Computed values

[hybrid DFT (HSE06)] Rh5W in P-62m, #189: cell volume V = 82.32 Å³, number of formula units Z = 1
[WC] layered hexagonal aluminum nitride: unit cell volume = 39.46 Å³, number of formula units Z = 2
[MACE-MPA-0 (machine-learned potential)] SnPbS2 in Pmc2_1, #26: cell volume = 214.4 Å³, number of atoms in the cell = 8
[hybrid DFT (HSE06)] Hf2VC2 in R-3m: volume of the conventional unit cell (hexagonal axes) = 197.8 Å³, number of atoms in the cell = 15, volume per atom = 13.19 Å³
[r2SCAN0] sodium nitrate in R32, #155: cell volume V (hexagonal axes) = 185.6 Å³, number of formula units Z = 3
[MACE-MPA-0 (machine-learned potential)] Sc3In2N5 in C2/m: unit-cell volume = 241.1 Å³, number of atoms in the cell = 20
[DFT (r2SCAN)] Y2Se2Te in Immm, #71: volume of the conventional unit cell (Z = 2) = 322.4 Å³
[revTPSS] Hf2CrAg in P4/mmm: conventional cell volume = 70.14 Å³, number of formula units Z = 1, volume per atom = 17.53 Å³
[DFT (PBEsol)] BeCoB in Pmn2_1, #31: unit cell volume (Z = 2) = 49.50 Å³
[PET-OMat-S (machine-learned potential)] HgMg5S2Te4 in P3m1, #156: volume of the conventional unit cell (Z = 1) = 369.5 Å³
[DFT (r2SCAN)] Fe3NiN in Cmcm: unit cell volume (Z = 4) = 208.8 Å³
[DFT (PBE)] GaNiTa in F-43m, #216: unit cell volume (Z = 4) = 190.0 Å³
[DFT (PBEsol)] MgO in Fm-3m: cell volume = 74.88 Å³, number of atoms in the cell = 8
[SevenNet-l3i5 (machine-learned potential)] MoTi5C4Si2 in P3m1: unit cell volume = 144.9 Å³, number of formula units Z = 1, volume per atom = 12.07 Å³
[SevenNet-l3i5 (machine-learned potential)] Sn3GaPd2Sc6 in I4mm, #107: unit-cell volume (Z = 2) = 502.3 Å³
[r2SCAN+rVV10] Bi2Ca in Cmcm, #63: cell volume = 366.6 Å³, number of formula units Z = 4